crystal & symmetry & method & result \\
\hline
La2Rh2Sn & P4/mbm & r2SCAN & Sn 5s electron count per atom (filled states) 1.4; EF-referenced center of mass of the occupied Sn 5s partial DOS -7.57 eV; Sn 5p electron count per atom (filled states) 2.7; EF-referenced center of mass of the occupied Sn 5p partial DOS -2.52 eV \\
Pt5ZrSc4 & P4/mmm & r2SCAN & Sc 3d electron count per atom (filled states) 1.8; EF-referenced center of mass of the occupied Sc 3d partial DOS -3.09 eV; Zr 4d electron count per atom (filled states) 3.0; EF-referenced center of mass of the occupied Zr 4d partial DOS -3.08 eV; Pt 5d electron count per atom (filled states) 9.0; EF-referenced center of mass of the occupied Pt 5d partial DOS -3.89 eV \\
HoPbCsCl6 & P312 & r2SCAN+rVV10 & Cl 3p electron count per atom (filled states) 5.5; occupied Cl 3p band centre relative to the VBM -1.61 eV \\
Zn4NiMg & Pmma & r2SCAN & Ni 3d electron count per atom (filled states) 9.1; EF-referenced center of mass of the occupied Ni 3d partial DOS -1.80 eV; Zn 3d electron count per atom (filled states) 10; EF-referenced center of mass of the occupied Zn 3d partial DOS -7.62 eV \\
Ni2K3Cl7 & I4/mmm & r2SCAN+U & K 3p electron count per atom (filled states) 6.0; occupied K 3p band centre relative to the VBM -11.48 eV; Ni 3d electron count per atom (filled states) 8.3; occupied Ni 3d band centre relative to the VBM -3.03 eV; Cl 3p electron count per atom (filled states) 5.7; occupied Cl 3p band centre relative to the VBM -1.42 eV \\
Ga2Pd5Ca & Immm & r2SCAN & Pd 4d electron count per atom (filled states) 9.4; EF-referenced center of mass of the occupied Pd 4d partial DOS -2.97 eV; Ga 4s electron count per atom (filled states) 1.3; EF-referenced center of mass of the occupied Ga 4s partial DOS -6.70 eV; Ga 4p electron count per atom (filled states) 2.1; EF-referenced center of mass of the occupied Ga 4p partial DOS -3.50 eV \\
FeCuCa2O3S & P4/nmm & r2SCAN & Cu 3d electron count per atom (filled states) 9.8; occupied Cu 3d band centre relative to the VBM -2.09 eV; Fe 3d electron count per atom (filled states) 5.9; occupied Fe 3d band centre relative to the VBM -4.86 eV; O 2p electron count per atom (filled states) 5.3; occupied O 2p band centre relative to the VBM -4.11 eV \\
MoCu2KCl8 & P-1 & r2SCAN+U+rVV10 & K 3p electron count per atom (filled states) 6.0; occupied K 3p band centre relative to the VBM -12.70 eV; Cu 3d electron count per atom (filled states) 9.5; occupied Cu 3d band centre relative to the VBM -1.63 eV; Mo 4d electron count per atom (filled states) 4.4; Cl 3p electron count per atom (filled states) 5.5 \\
YRhAl3 & Pnma & r2SCAN & Y 4d electron count per atom (filled states) 2.1; EF-referenced center of mass of the occupied Y 4d partial DOS -2.11 eV; Rh 4d electron count per atom (filled states) 8.5; EF-referenced center of mass of the occupied Rh 4d partial DOS -3.25 eV; Al 3p electron count per atom (filled states) 2.1; EF-referenced center of mass of the occupied Al 3p partial DOS -3.21 eV \\
Ti3CrAg3S8 & R-3m & r2SCAN & S 3p electron count per atom (filled states) 4.7; EF-referenced center of mass of the occupied S 3p partial DOS -4.02 eV \\
HfTi4Ru & C2/m & r2SCAN & Hf 5d electron count per atom (filled states) 3.1; EF-referenced center of mass of the occupied Hf 5d partial DOS -1.89 eV; Ti 3d electron count per atom (filled states) 2.9; EF-referenced center of mass of the occupied Ti 3d partial DOS -1.48 eV; Ru 4d electron count per atom (filled states) 7.4; EF-referenced center of mass of the occupied Ru 4d partial DOS -2.85 eV \\
MnS & Amm2 & r2SCAN & Mn 3d electron count per atom (filled states) 5.4; occupied Mn 3d band centre relative to the VBM -3.02 eV; S 3p electron count per atom (filled states) 5.0; occupied S 3p band centre relative to the VBM -3.47 eV \\